## Ba₂MgSnSe₅ (Cmc2₁)
HSE06 hybrid DFT results
calculated direct gap E_g^dir: 0.74 eV
bandgap calculated with spin–orbit coupling (SOC): 0.63 eV
calculated minimum vertical band gap in the presence of SOC: 0.63 eV

## monoclinic Dy2O3 (C2/m)
HSE06 hybrid DFT results
remark: 4f levels left out
calculated direct gap E_g^dir: 5.76 eV
observed: Dy2O3 (Ia-3): band gap = 5.0 eV

## lithium azide (C2/m)
B3LYP results
calculated direct gap E_g^dir: 5.91 eV

## Mg₂HgCdSe₄ (I4̄2m)
HSE06 hybrid DFT results
calculated direct gap E_g^dir: 1.98 eV
bandgap calculated with spin–orbit coupling (SOC): 1.85 eV